AgAu2Sr2 (Immm, orthorhombic) by DFT (r2SCAN) -> colour parameter L* 81, a* value 0.00, b* 8, metric chroma C*ab 8
CaCr2O9P2 (Pnma, orthorhombic) by r2SCAN+U -> enthalpy of formation -2.71 eV per atom
MoTi3 (Cmcm, orthorhombic) by PET-MAD-S 1.6 (machine-learned potential) (remark: doubtful: it relaxed to a cell whose proportions differ from the given one's by over 8%; without LO-TO splitting) -> highest optical phonon frequency at Γ 290 cm⁻¹
BPdPt (P2/m, monoclinic) by DFT (r2SCAN) -> shear modulus 51.0 GPa, elastic modulus (E) 142 GPa, Poisson coefficient 0.39, calculated density 13.4 g/cm³, inverse volume compressibility 207 GPa, universal elastic anisotropy index 2.0
amorphous As47Ge13Se40 by r2SCAN+rVV10 (remark: a learned potential made the glass) -> harmonic specific heat at 100 K 0.221 J/g·K, harmonic specific heat at 150 K 0.267 J/g·K, harmonic specific heat at 200 K 0.290 J/g·K, harmonic specific heat at 250 K 0.302 J/g·K, harmonic specific heat at 300 K 0.309 J/g·K, harmonic specific heat at 400 K 0.317 J/g·K
KNa7O4 (P3m1) by WC (remark: doubtful: it includes the strain energy of another functional's geometry) -> enthalpy of mixing ΔH_mix from the P-3m1 end members Na2O and K2O -1.852 meV atom⁻¹
Nb5Ta2Ti (I4/mmm, tetragonal) by DFT (r2SCAN) (remark: metallic, and in good metals electrons carry most of the heat) -> Wiedemann–Franz electronic thermal conductivity at 300 K 23 W/m-K, bulk-to-shear modulus ratio 4.93, compressional wave velocity 4.53 km s⁻¹, transverse sound velocity 1.81 km s⁻¹, average sound velocity 2.05 km s⁻¹, Debye temperature 233 K, glass limit of κ_lat 0.66 W/m-K
NbVNi2 (P4/mmm) by DFT (r2SCAN) -> position of the reflectivity dip 410 nm, reflectivity at the bottom of the spectral dip 51 %
GeLa2MgO6 (R-3, rhombohedral), at p = 15 GPa by DFT (r2SCAN) -> calculated lowest direct bandgap 4.963 eV
GeO8PbZr2 (I-42m, tetragonal) by DFT (r2SCAN) -> bulk modulus K 188 GPa
Nb3SnTa4 (P4/mmm, tetragonal) by DFT (r2SCAN) -> interband imaginary permittivity ε″ at 3 eV 19, interband imaginary permittivity ε″ at 5 eV 16
LiSe2Y (P3m1, trigonal) by MS2 -> hole effective mass (harmonic mean over directions) 0.513 m0
lead diselenide (I4/mcm, tetragonal) by hybrid DFT (HSE06) -> calculated lowest direct bandgap 0.774 eV
Cl6MnRb2 (Fm-3m, cubic), collinear uudd ordering by DFT (r2SCAN) -> maximum site-projected spin moment 3.072 Bohr magnetons, relative total energy (ferromagnetic start = 0) -2.903 meV per Mn atom
Cs2PuCl6 (P-3m1) by DFT (PBEsol) -> lattice constant a 7.371 Å, unit-cell edge length c 6.029 Å, calculated density 4.230 g/cm³, ⟨dNN⟩ 2.816 Å, minimum distance from Cs to its nearest neighbors 3.676 Å, longest Cs–neighbour distance in the first coordination sphere 3.692 Å; vs lab value: a = 7.43, c = 6.03 Å (K2GeF6 type, powder)
FeNb (Pm-3m, cubic) by DFT (r2SCAN) -> Fermi-level DOS projected onto Nb 4d orbitals (per eV per Nb atom) 0.83, Fermi-level DOS projected onto Fe 3d orbitals (per eV per Fe atom) 0.64
Cr2PdSe4 (Fd-3m, cubic) by DFT (r2SCAN) -> reflectance (λ = 450 nm) 34 %, reflectance (λ = 550 nm) 35 %, reflectance (λ = 633 nm) 31 %, reflectance (λ = 650 nm) 30 %
Ti2AuZn2 (P4/mbm) by DFT (r2SCAN) -> shear modulus 69.7 GPa, elastic modulus (E) 176 GPa, Poisson coefficient 0.27, calculated density 8.93 g/cm³, inverse volume compressibility 123 GPa, universal elastic anisotropy index 1.6
hexagonal Zr(10-11) on cubic AlSb(110) by r2SCAN+rVV10 (remark: this method failed a lab check: work of separation) -> separation work 2.20 J m-2
Mg2Ag2Zn5Al (P4/mbm) by DFT (r2SCAN) -> width of the hyperbolic frequency range 0.00 eV, mean interband ε″ (800–2500 nm) 84
bismuth selenoiodide (P2_1/m, monoclinic) by r2SCAN+rVV10 -> m*_DOS,h 3.8 m0, VB effective density of states at 300 K 1.8e+20 per cm³, energy separation between the two highest valence bands 0.16 eV
CaCu5-type Cu5La by DFT (r2SCAN) -> ħω_p 5.1 eV, rms Fermi velocity 0.50 ×10⁶ m/s, sum of the spin-up and spin-down DOS at the Fermi energy 0.62 per eV per atom, λ 0.50, transport EPC parameter 0.53, median phonon energy weighted by α_tr²F(ω)/ω 12 meV
Lu0.5Sc0.5VO4 (I4_1/amd, tetragonal), chemically disordered alloy by DFT (r2SCAN) -> volume per atom 12.2 Å^3/atom
O8SnTi3 (Cmmm, orthorhombic) by hybrid DFT (HSE06) -> enthalpy of formation -2.78 eV per atom